* IrCoMg (Imma, orthorhombic): r²SCAN energy above the convex hull 78 meV per atom, E_coh per atom 4.71 eV per atom, total DOS at the Fermi energy 0.48 per eV per atom, bare linear specific-heat coefficient γb 3.42 mJ/(mol K²), theoretical density 10.29 g/cm³, E_form (SOC) -0.193 eV per atom
* Magnéli phase V5O9 (P-1, triclinic): r2SCAN, quasi-harmonic to first order, at constant pressure, with the electrons' part, if any r2SCAN-calculated heat capacity Cp at 300 K 276 J/(mol K)
* Mn6Ga5 (C2/m): r²SCAN energy above the convex hull 56 meV per atom, E_coh per atom 3.22 eV per atom, total DOS at the Fermi energy 0.53 per eV per atom, bare linear specific-heat coefficient γb 13.9 mJ/(mol K²), theoretical density 6.92 g/cm³
* Ni4Zr3Ge4 (Immm, orthorhombic), +2.4% biaxial strain parallel to (001): PBEsol+DMFT γel 6.15 mJ/(mol K²)
* La2Zn2InGa (P3m1): r²SCAN energy above the convex hull 13 meV per atom, E_coh per atom 3.27 eV per atom, total DOS at the Fermi energy 0.09 per eV per atom, bare linear specific-heat coefficient γb 1.32 mJ/(mol K²), theoretical density 6.70 g/cm³
* RhRuLaP2 (I-4m2, tetragonal): r²SCAN energy above the convex hull 5 meV per atom, E_coh per atom 5.68 eV per atom, total DOS at the Fermi energy 0.35 per eV per atom, bare linear specific-heat coefficient γb 4.05 mJ/(mol K²), theoretical density 7.51 g/cm³
* HfTiCN (I41md): PBEsol+DMFT γel 2.904 mJ/(mol K²)
* In2(TeO3)3 (P63/m): r2SCAN, harmonic upper-to-lower edge frequency ratio of the lowest phonon band gap (r2SCAN, 1 if no gap) 1.18, zero-point energy (r2SCAN) 62.3 meV per atom, lattice vibrational entropy (r2SCAN, T = 298 K) 339 J/(mol K)
* RuCuTeO6 (C2/c, monoclinic): r²SCAN CV,m at 50 K 26.1 J/(mol K), CV,m at 100 K 66.6 J/(mol K), CV,m at 200 K 133.2 J/(mol K), CV,m at 298 K 170.1 J/(mol K), CV,m at 600 K 207.9 J/(mol K), CV,m at 1000 K 218.7 J/(mol K)
* ScSrAs (I4/mmm, tetragonal): r2SCAN+rVV10 energy above the convex hull 40 meV per atom, E_coh per atom 4.17 eV per atom, total DOS at the Fermi energy 0.54 per eV per atom, bare linear specific-heat coefficient γb 3.81 mJ/(mol K²), theoretical density 4.43 g/cm³
* NaHF2 (sodium bifluoride) (Pnnm, orthorhombic): r²SCAN phonon contribution to the entropy (T = 50 K) 6.8 J/(mol K), phonon contribution to the entropy (T = 100 K) 25.2 J/(mol K), phonon contribution to the entropy (T = 200 K) 60.0 J/(mol K), phonon contribution to the entropy (T = 298 K) 85.2 J/(mol K), phonon contribution to the entropy (T = 600 K) 138.0 J/(mol K), phonon contribution to the entropy (T = 1000 K) 183.2 J/(mol K) [measured: NaHF2 (R-3m): standard entropy 90.9 J/(mol K) (298 K)]
* In2Ni3Ca (P6/mmm, hexagonal): PBEsol+DMFT γel 6.882 mJ/(mol K²)
* Pd5Ca4Ba (P4/mmm, tetragonal): r²SCAN energy above the convex hull 39 meV per atom, E_coh per atom 3.70 eV per atom, total DOS at the Fermi energy 0.28 per eV per atom, bare linear specific-heat coefficient γb 6.7 mJ/(mol K²), theoretical density 6.04 g/cm³
* AgLa2As (Cmcm, orthorhombic): r2SCAN+rVV10 energy above the convex hull 118 meV per atom, E_coh per atom 4.59 eV per atom, total DOS at the Fermi energy 0.52 per eV per atom, bare linear specific-heat coefficient γb 4.92 mJ/(mol K²), theoretical density 6.41 g/cm³
* Mo2Y2O7 pyrochlore, uniaxial [001] strain of -0.8%: PBEsol+DMFT γel 138.1 mJ/(mol K²)
* NiMoNb6 (I4/mmm, tetragonal): r²SCAN energy above the convex hull 78 meV per atom, E_coh per atom 6.13 eV per atom, total DOS at the Fermi energy 0.69 per eV per atom, bare linear specific-heat coefficient γb 13.12 mJ/(mol K²), theoretical density 8.78 g/cm³
* non-crystalline Ge26Se64Sn10: r2SCAN+rVV10 (remark: a learned potential made the glass) lattice vibrational entropy at 300 K 4.91 k_B per atom, zero-point energy per atom 27.1 meV per atom
* Ni5ZrSi2 (Immm, orthorhombic): r²SCAN energy above the convex hull 104 meV per atom, E_coh per atom 5.34 eV per atom, total DOS at the Fermi energy 0.63 per eV per atom, bare linear specific-heat coefficient γb 11.84 mJ/(mol K²), theoretical density 7.35 g/cm³
* SrBi6O4(PO4)4 (P-1): r²SCAN CV,m at 50 K 143 J/(mol K), CV,m at 100 K 285 J/(mol K), CV,m at 200 K 459 J/(mol K), CV,m at 298 K 558 J/(mol K), CV,m at 600 K 694 J/(mol K), CV,m at 1000 K 741 J/(mol K)
* BeGeP2 (I-42d, tetragonal): r²SCAN phonon contribution to the entropy (T = 50 K) 3.6 J/(mol K), phonon contribution to the entropy (T = 100 K) 17.2 J/(mol K), phonon contribution to the entropy (T = 200 K) 48.8 J/(mol K), phonon contribution to the entropy (T = 298 K) 77.2 J/(mol K), phonon contribution to the entropy (T = 600 K) 138.0 J/(mol K), phonon contribution to the entropy (T = 1000 K) 187.2 J/(mol K)
* Fe6V5Nb (Cmmm, orthorhombic): r²SCAN energy above the convex hull 92 meV per atom, E_coh per atom 4.83 eV per atom, total DOS at the Fermi energy 0.80 per eV per atom, bare linear specific-heat coefficient γb 22.6 mJ/(mol K²), theoretical density 7.24 g/cm³
* Rh2NaSiP (I4mm, tetragonal): r²SCAN energy above the convex hull 0.0 meV per atom, E_coh per atom 4.79 eV per atom, total DOS at the Fermi energy 0.30 per eV per atom, bare linear specific-heat coefficient γb 3.55 mJ/(mol K²), theoretical density 6.10 g/cm³
* MnFe3Si4 (R3): r2SCAN+DMFT at 600 K with a fixed double counting spectral weight on magnetic ions normalised to the total at the poorer edge of the DMFT energy gap, assigned 0 if there is no gap or a broad band sets it 0.00 %, electronic heat capacity coefficient by DMFT 17.20 mJ/(mol K²)
* PdFeLa2Ge4 (Amm2, orthorhombic): r²SCAN energy above the convex hull 34 meV per atom, E_coh per atom 4.73 eV per atom, total DOS at the Fermi energy 0.39 per eV per atom, bare linear specific-heat coefficient γb 7.36 mJ/(mol K²), theoretical density 7.32 g/cm³